## monoclinic TaRh (space group P2<sub>1</sub>/m, #11)
r2SCAN+rVV10 results
unit-cell volume: 62.64 Å³
number of formula units Z: 2

## TaVSi6C8 (space group Pm)
MACE-MPA-0 (machine-learned potential) results
unit-cell volume (16 atoms): 177.5 Å³

## tetragonal AlInN<sub>2</sub> (space group P4/mmm, #123)
PBEsol results
conventional cell volume: 43.72 Å³
number of atoms in the cell: 4
volume per atom: 10.93 Å³

## tetragonal KC (space group I4<sub>1</sub>/acd, #142)
PBEsol results
conventional cell volume: 807.7 Å³
number of atoms in the cell: 32

## rhombohedral BaCaS<sub>2</sub> (space group R-3m, #166)
r²SCAN results
cell volume V (hexagonal axes): 334.3 Å³
number of formula units Z: 3
volume per atom: 27.86 Å³

## CsCr2S2F (space group P4/mmm)
r2SCAN+rVV10 results
cell volume V (6 atoms): 126.4 Å³

## tetragonal MgO (space group P4<sub>2</sub>/mnm, #136)
PBEsol results
conventional cell volume (Z = 4): 99.48 Å³

## monoclinic Na<sub>2</sub>NiSnO<sub>4</sub> (space group P2/m, #10)
r2SCAN+U results
cell volume V: 89.76 Å³
number of formula units Z: 1

## cubic Mg<sub>3</sub>HgS<sub>4</sub> (space group P-43m, #215)
PET-MAD-S 1.6 (machine-learned potential) results
unit cell volume: 187.9 Å³
number of formula units Z: 1

## WTi (space group Cmm2)
r²SCAN results
cell volume (16 atoms): 259.7 Å³

## trigonal BaNbN<sub>2</sub>O<sub>8</sub> (space group P-3m1, #164)
r²SCAN results
unit-cell volume: 158.4 Å³
number of formula units Z: 1
volume per atom: 13.20 Å³

## TmRh3B (space group Pm-3m)
r²SCAN results
conventional cell volume: 71.20 Å³
number of formula units Z: 1

## rhombohedral NaLiBi<sub>2</sub>O<sub>6</sub> (space group R32, #155)
SevenNet-l3i5+D3(BJ) (machine-learned potential) results
unit cell volume (hexagonal axes): 389.3 Å³
number of formula units Z: 3

## tetragonal Na<sub>2</sub>LiBaH<sub>4</sub>F (space group I4/mcm, #140)
r2SCAN+rVV10 results
cell volume (36 atoms): 482.4 Å³

## orthorhombic HfNbSi (space group Pnma, #62)
MACE-MPA-0 (machine-learned potential) results
unit-cell volume (Z = 4): 211.2 Å³
volume per atom: 17.60 Å³

## CaO
revPBE results
volume of the unit cell: 115.2 Å³
number of atoms in the cell: 8

## orthorhombic Be<sub>9</sub>C<sub>3</sub>N<sub>2</sub> (space group Pnnm, #58)
r2SCANh results
unit cell volume: 378.0 Å³
number of atoms in the cell: 56

## cubic PbO (space group P2<sub>1</sub>3, #198)
vdW-DF-cx results
remark: doubtful: this method may have relaxed the cell to another structure than the given one
volume of the conventional unit cell (8 atoms): 149.4 Å³

## YPd2Au (space group P4/mmm)
r2SCAN+rVV10 results
conventional cell volume (4 atoms): 70.20 Å³

## Cu2ZnSnSe3S (space group P1)
rev-vdW-DF2 results
volume of the conventional unit cell: 184.7 Å³
number of formula units Z: 1

## LaCu3Ga2 (space group P63/mmc)
r²SCAN results
unit cell volume: 208.8 Å³
number of atoms in the cell: 12

## orthorhombic Ga<sub>2</sub>PAs (space group Pmc2<sub>1</sub>, #26)
HSE06 results
cell volume V: 172.8 Å³
number of formula units Z: 2

## tetragonal Al<sub>7</sub>AsSb<sub>6</sub> (space group I-4m2, #119)
MACE-MPA-0 (machine-learned potential) results
conventional cell volume: 808.6 Å³
number of formula units Z: 2

## monoclinic MgRu<sub>3</sub>Sb<sub>3</sub> (space group P2/m, #10)
r2SCAN+rVV10 results
volume of the conventional unit cell (Z = 10): 1247 Å³